SnTaO2F3 (P-1)
functional: r²SCAN+rVV10
unit-cell volume (Z = 2): 227.9 Å³

MnScO3 (P63cm)
functional: r²SCAN+U
unit-cell volume: 330.0 Å³
number of formula units Z: 6
volume per atom: 11.00 Å³